| Crystal | Space group | Theory | Remark | Result |
|---|---|---|---|---|
| rhombohedral barium titanate | No. 160 | DFT (PBEsol) | - | unit cell volume (hexagonal axes, 15 atoms) 192.0 Å³; volume per atom 12.80 Å³ |
| RbNaBr2 | No. 166 | r2SCAN+SOC | - | unit-cell volume (hexagonal axes) 399.5 Å³; number of formula units Z 3 |
| Zr2SSe2Te | No. 6 | r2SCAN+D3(BJ) | - | unit cell volume 160.2 Å³; number of formula units Z 1 |
| Co3IrAl3Ga | No. 47 | DFT (PBEsol) | - | conventional cell volume 95.27 Å³; number of formula units Z 1 |
| SiGe | No. 58 | PET-OMat-S (machine-learned potential) | - | conventional cell volume (8 atoms) 175.6 Å³; volume per atom 21.95 Å³ |
| ScCrC2 | P63/mmc | r2SCAN meta-GGA | - | conventional cell volume (Z = 2) 83.20 Å³ |
| KMoOsO6 | No. 149 | DFT (PBEsol) | doubtful | unit-cell volume (Z = 1) 139.1 Å³ |
| Na16In4S7 | No. 65 | r2SCAN+rVV10 | - | unit cell volume (Z = 2) 1262 Å³; volume per atom 23.37 Å³ |